| crystal | symmetry | method | result |
|---|---|---|---|
| Al3CuPt4 | I4/mmm | r²SCAN | bare Drude plasma energy 5.36 eV; minimum Drude plasma frequency over polarization directions 4.85 eV; first (lowest) plasmon energy 19.55 eV; −Re(ε)/Im(ε) at a wavelength of 633 nm 0.37; solar absorptance at zero transmittance 37 %; daylight transmission at 10 nm thickness 35 % |
| Au2Ca2Sr | P4/mbm | r²SCAN | bare Drude plasma energy 3.33 eV; minimum Drude plasma frequency over polarization directions 2.94 eV; first (lowest) plasmon energy 3.79 eV; width of the transparent region above the plasmon frequency 0.00 eV; −Re(ε)/Im(ε) at a wavelength of 633 nm 1.2; solar absorptance at zero transmittance 34 % |
| NbHf2ScN4 | P2/m | r²SCAN | bare Drude plasma energy 6.23 eV; minimum Drude plasma frequency over polarization directions 4.96 eV; first (lowest) plasmon energy 15.07 eV; −Re(ε)/Im(ε) at a wavelength of 633 nm 2.0; solar absorptance at zero transmittance 25 %; daylight transmission at 10 nm thickness 49 % |
| YbMgGe | Pnma | r²SCAN | bare Drude plasma energy 1.53 eV; minimum Drude plasma frequency over polarization directions 1.25 eV; first (lowest) plasmon energy 14.22 eV; solar absorptance at zero transmittance 53 %; daylight transmission at 10 nm thickness 19 %; hyperbolic window width 0.00 eV |
| InAuCuSc | F-43m | r²SCAN | bare Drude plasma energy 5.07 eV; first (lowest) plasmon energy 12.36 eV; −Re(ε)/Im(ε) at a wavelength of 633 nm 0.39; solar absorptance at zero transmittance 43 %; daylight transmission at 10 nm thickness 30 %; average interband contribution to Im(ε) in the 800–2500 nm range 23 |
| Cu3La2Ca | P4/mmm | r²SCAN | bare Drude plasma energy 4.47 eV; minimum Drude plasma frequency over polarization directions 3.52 eV; first (lowest) plasmon energy 11.19 eV; −Re(ε)/Im(ε) at a wavelength of 633 nm 0.12; solar absorptance at zero transmittance 39 %; daylight transmission at 10 nm thickness 33 % |
| Ru2YSb2 | I4/mmm | r²SCAN | bare Drude plasma energy 3.77 eV; minimum Drude plasma frequency over polarization directions 3.05 eV; first (lowest) plasmon energy 16.98 eV; solar absorptance at zero transmittance 50 %; daylight transmission at 10 nm thickness 31 %; hyperbolic window width 0.00 eV |
| Zn3CoHf | P21/m | r²SCAN | bare Drude plasma energy 3.46 eV; minimum Drude plasma frequency over polarization directions 3.11 eV; first (lowest) plasmon energy 15.33 eV; −Re(ε)/Im(ε) at a wavelength of 633 nm 0.05; solar absorptance at zero transmittance 39 %; daylight transmission at 10 nm thickness 19 % |
| In2RhRuLa6 | R-3 | r²SCAN | bare Drude plasma energy 2.31 eV; minimum Drude plasma frequency over polarization directions 2.26 eV; first (lowest) plasmon energy 10.98 eV; −Re(ε)/Im(ε) at a wavelength of 633 nm 0.17; solar absorptance at zero transmittance 42 %; daylight transmission at 10 nm thickness 26 % |
| Co3Ti2Y | P4/mmm | r²SCAN | bare Drude plasma energy 3.57 eV; minimum Drude plasma frequency over polarization directions 2.33 eV; first (lowest) plasmon energy 14.40 eV; solar absorptance at zero transmittance 47 %; daylight transmission at 10 nm thickness 19 %; hyperbolic window width 0.00 eV |
| ζ-Zn13Co | - | r²SCAN | bare Drude plasma energy 5.09 eV; minimum Drude plasma frequency over polarization directions 4.94 eV; first (lowest) plasmon energy 12.84 eV; −Re(ε)/Im(ε) at a wavelength of 633 nm 0.06; solar absorptance at zero transmittance 32 %; daylight transmission at 10 nm thickness 9 % |
| Ti6C5O | C2/m | r²SCAN | bare Drude plasma energy 4.70 eV; minimum Drude plasma frequency over polarization directions 4.60 eV; first (lowest) plasmon energy 11.83 eV; solar absorptance at zero transmittance 52 %; daylight transmission at 10 nm thickness 34 %; hyperbolic window width 0.00 eV |